perovskite CrDyO<sub>3</sub> by r²SCAN+U → Dy 5d electron count per atom (filled states) 1.2, dysprosium 5d band centre (filled states only, valence band top at zero) -3.83 eV, Cr 3d electron count per atom (filled states) 4.1, chromium 3d band centre (filled states only, valence band top at zero) -2.29 eV, O 2p electron count per atom (filled states) 5.0, oxygen 2p band centre (filled states only, valence band top at zero) -3.29 eV
monoclinic ThLi<sub>2</sub>Rb<sub>2</sub>O<sub>4</sub> in C2/m, +1.5% biaxial strain in the (010) plane by DSH → theoretical electronic band gap 6.7 eV
MgIr in C2/m by r2SCAN → mean net atomic charge of Mg from Bader analysis 1.60 e, mean net atomic charge of Ir from Bader analysis -1.60 e
monoclinic ZrMnLa<sub>2</sub>S<sub>6</sub> in P2<sub>1</sub>/c by r2SCAN → absolute value of the nuclear quadrupole coupling constant of manganese 17.6 MHz, max. NQR freq. (Mn) 4.99 MHz, V<sub>zz</sub> at the Zr nucleus 3.30 ×10²¹ V/m², quadrupole asymmetry parameter for zirconium 0.39, absolute value of the nuclear quadrupole coupling constant of zirconium 14.0 MHz, max. NQR freq. (Zr) 4.10 MHz
monoclinic HgCu<sub>2</sub>SiTe<sub>3</sub>Se in Cm by r²SCAN+rVV10 → vibrational free energy at 50 K 25 meV per atom, vibrational free energy at 100 K 18 meV per atom, vibrational free energy at 200 K -8 meV per atom, vibrational free energy at 298 K -45 meV per atom, vibrational free energy at 600 K -203 meV per atom, vibrational free energy at 1000 K -471 meV per atom
cubic CdMgRb<sub>2</sub>F<sub>6</sub> in Fm-3m by PBEsol+D3 (remark: doubtful) → hole effective mass (harmonic mean over directions) 2.551 m₀
K2PuCl6 in C2/m by PBEsol → formation energy from the elements -1.9 eV/atom
cubic PuGaF<sub>6</sub> in Fm-3m by r²SCAN+U → mean Bader basin volume V<sub>Bader</sub> of Ga 6.4 Å3, mean Bader basin volume V<sub>Bader</sub> of Pu 19.6 Å3, mean Bader basin volume V<sub>Bader</sub> of F 16.7 Å3
monoclinic Ga<sub>4</sub>SrO<sub>7</sub> in C2/c, hole-type charge carriers by HSE06+SOC → S at carrier concentration 1e+18 cm⁻³ and T = 900 K 738 μV K⁻¹, S at carrier concentration 1e+19 cm⁻³ and T = 900 K 539 μV K⁻¹, S at carrier concentration 1e+20 cm⁻³ and T = 900 K 340 μV K⁻¹, S at carrier concentration 1e+21 cm⁻³ and T = 900 K 130 μV K⁻¹
rhombohedral NbAgBa<sub>3</sub>S<sub>6</sub> in R-3c by r²SCAN+rVV10 → elastic constant C<sub>11</sub> 96.9 GPa, elastic constant C<sub>12</sub> 38.0 GPa, elastic constant C<sub>13</sub> 31.9 GPa, elastic constant C<sub>33</sub> 88.2 GPa, elastic constant C<sub>44</sub> 12.1 GPa, elastic constant C<sub>14</sub> -3.8 GPa
orthorhombic CdCu<sub>2</sub>GeTe<sub>2</sub>Se<sub>2</sub> in Fmm2 by r²SCAN+rVV10 → V<sub>zz</sub> at the Cu nucleus 0.69 ×10²¹ V/m², quadrupole asymmetry parameter for copper 0.31, absolute value of the nuclear quadrupole coupling constant of copper 3.69 MHz, max. NQR freq. (Cu) 1.87 MHz, V<sub>zz</sub> at the Cd nucleus 3.34 ×10²¹ V/m², quadrupole asymmetry parameter for cadmium 0.17
monoclinic SnKS<sub>4</sub> in P2<sub>1</sub>/c by r²SCAN+rVV10 → mean net atomic charge of K from Bader analysis 0.85 e, mean net atomic charge of Sn from Bader analysis 1.64 e, mean net atomic charge of S from Bader analysis -0.62 e
hexagonal Rh<sub>3</sub>Ni<sub>3</sub>Mo in P6<sub>3</sub>/m by r²SCAN+SOC → MAE/V -0.17 MJ/m³, MCA energy -0.031 meV per magnetic atom, net spin magnetization 0.34 T
Ti4IrIn in C2/m by r2SCAN (remark: metallic, and in good metals electrons carry most of the heat) → bulk modulus divided by modulus of rigidity 2.09, longitudinal speed of sound 5.40 km/s, transverse sound velocity 2.92 km/s, Debye-averaged speed of sound 3.26 km/s, Debye characteristic temperature 379 K, glass limit of κ<sub>lat</sub> 0.95 W/m·K
rhombohedral Zn<sub>17</sub>HfLa in R3m by r2SCAN → mean Bader basin volume V<sub>Bader</sub> of La 21.4 Å3, mean Bader basin volume V<sub>Bader</sub> of Hf 17.6 Å3, mean Bader basin volume V<sub>Bader</sub> of Zn 14.9 Å3
TbFeO3 in Pnma by HSE06 fit to orders, Monte Carlo → Néel temperature from HSE06 energy mapping 494 K; vs experimental value: Néel temperature = 651 K (Fe ordering)
trigonal Co<sub>5</sub>Ba<sub>5</sub>O<sub>14</sub> in P-3m1 by r2SCAN → largest local spin magnetic moment μ<sub>spin</sub> 2.900 Bohr magnetons
perovskite CaSnO<sub>3</sub>(001)/SiGe(110), fit 2 by r²SCAN+rVV10 → work per unit area to separate the interface into two free surfaces 2.39 J/m^2, minimum distance across the interface d<sub>min</sub> 1.64 Å, interfacial dipole energy -0.648 eV
non-crystalline W<sub>70</sub>Ti<sub>11</sub>Si<sub>19</sub> by r2SCAN (remark: a learned potential made the glass; some cells are partly ordered; not converged) → Seebeck coefficient α (T = 300 K) 0.2 μV K⁻¹
Li2HgSnTe4 in I-42m by PET-OMAD-S (machine-learned potential) → directionally averaged lattice thermal conductivity κ<sub>L</sub> at room temperature 0.958 W/m·K, basal-plane (⊥ c) lattice thermal conductivity at room temperature 1.132 W/m·K, lattice thermal conductivity in the c direction at room temperature 0.610 W/m·K, average lattice thermal conductivity of the isotopically pure crystal at room temperature 0.964 W/m·K
zincblende MgSe by r²SCAN with the gap of HSE06, with independent particles → extinction coefficient κ of the film at a wavelength of 365 nm 0.00, n<sub>film</sub>(365 nm) 2.35
monoclinic AuMnTe<sub>2</sub> in P2<sub>1</sub>/m by r²SCAN+rVV10 → Mn 3d electron count per atom (filled states) 5.4, occupied Mn 3d band centre relative to E<sub>F</sub> -3.43 eV, Au 5d electron count per atom (filled states) 9.7, occupied Au 5d band centre relative to E<sub>F</sub> -3.63 eV, Te 5s electron count per atom (filled states) 1.9, occupied Te 5s band centre relative to E<sub>F</sub> -11.56 eV
tetragonal SnPd<sub>2</sub>LaP in P4/nmm by r2SCAN → volume-normalized absorption cross section of a small nanosphere in water (400–700 nm) 17 μm²/μm³, volume-normalized absorption cross section of a small nanosphere in water (700–1350 nm) 8.1 μm²/μm³
(0001)-oriented trigonal Sn<sub>2</sub>Hf<sub>5</sub> surface in P-3m1 by r2SCAN → surface energy per unit area 1.6 J/m^2